DD-RSH-CAM predicts that an In-on-Sn substitution (In_Sn) in tetragonal Ba3Sn2 (P43212) has a charge-state transition level (+/0) referenced to the VBM of 0.14 eV, a charge-state transition level (+/0) under the CBM of 0.52 eV, a charge-state transition level (0/-) referenced to the VBM of 0.29 eV and a charge-state transition level (0/-) under the CBM of 0.37 eV.
r2SCAN with HSE06 band edges gives a vacancy on the Si sublattice (V_Si) in beta-Ca2SiO4 (P21/c) (remark: further charges may be stable) a charge-state transition level (2-/3-) referenced to the VBM of 3.14 eV, a charge-state transition level (2-/3-) under the CBM of 3.50 eV, a charge-state transition level (3-/4-) referenced to the VBM of 3.25 eV and a charge-state transition level (3-/4-) under the CBM of 3.39 eV.